Calculated properties

At the PBEsol level, Ti2Ni7 (C2/m) shows a unit cell volume of 206.7 Å³ and a number of atoms in the cell of 18.
According to r2SCAN, Th2N2Te (I4/mmm) has a unit cell volume (10 atoms) of 221.9 Å³ and a volume per atom of 22.19 Å³.
At the r2SCANh level, TlLuO2 (P63/mmc) shows a cell volume V of 128.3 Å³ and a number of formula units Z of 2.
At the PBE level, Y2TaNbO8 (P2) shows a cell volume (12 atoms) of 150.4 Å³.
According to bond-order (force field), Cd2SeTe (P3m1) has a unit-cell volume (4 atoms) of 122.7 Å³.
At the HSE06 level, TbGeBi (Cmcm) shows a cell volume V of 307.1 Å³ and a number of formula units Z of 4.
According to r2SCAN, LaNiRhGaAs (P4/nmm) has a volume of the unit cell (10 atoms) of 179.2 Å³.
At the PBEsol level, ilmenite TiFeO3 (R-3) shows a volume of the conventional unit cell (hexagonal axes, Z = 6) of 302.4 Å³ and a volume per atom of 10.08 Å³.
According to PBEsol, HfNb3Si3Ge (Pm) has a unit cell volume (8 atoms) of 127.3 Å³.
At the r2SCAN level, Ca2SeH2 (I4/mmm) shows a unit-cell volume (Z = 2) of 168.7 Å³ and a volume per atom of 16.87 Å³.
At the r2SCAN0 level, ScNb2O6 (P21/c) shows a unit cell volume of 212.0 Å³ and a number of atoms in the cell of 18.
At the r2SCAN level, Ga3SeS (P2/m) shows a unit-cell volume of 202.4 Å³, a number of atoms in the cell of 10 and a volume per atom of 20.24 Å³.
According to MACE-MPA-0 (machine-learned potential), MgCuP (P4/nmm) has a unit cell volume (Z = 2) of 91.08 Å³.
At the PBEsol level, Ba2Lu2O5 (Ima2) shows a unit cell volume of 628.5 Å³ and a number of atoms in the cell of 36.
According to r2SCAN, Na2La2Mn2AlO10 (I4/mmm) has a cell volume of 382.2 Å³ and a number of atoms in the cell of 34.
According to r2SCAN+U, MnSnWO6 (P42nm) has a unit cell volume of 212.0 Å³, a number of formula units Z of 2 and a volume per atom of 11.78 Å³.
According to PET-MAD-S 1.6 (machine-learned potential), CaLaAgSSe2 (Cmcm) has a cell volume V (24 atoms) of 606.9 Å³ and a volume per atom of 25.29 Å³.
At the PBEsol level, LuYAl2O6 (R32) shows a cell volume (hexagonal axes, Z = 3) of 296.7 Å³.
According to MACE-MPA-0 (machine-learned potential), CdSc2SnO6 (P-6m2) has a unit-cell volume of 136.5 Å³ and a number of formula units Z of 1.
At the r2SCAN+rVV10 level, Rb2CrI4 (Cmce) shows a cell volume V (Z = 4) of 1155 Å³.
According to PBEsol, Sr2Y2Cu2SeSTe4 (Amm2) has a volume of the conventional unit cell (24 atoms) of 621.4 Å³ and a volume per atom of 25.89 Å³.
According to Stillinger-Weber (force field), ordered CdSe0.25S0.75 (P-43m) has a volume of the conventional unit cell (8 atoms) of 204.2 Å³.
According to optPBE-vdW, RbCdP (P4/nmm) has a unit cell volume (6 atoms) of 169.8 Å³.
According to r2SCAN+D3(BJ), InScO2 (C2/m) has a cell volume V (Z = 2) of 120.8 Å³ and a volume per atom of 15.10 Å³.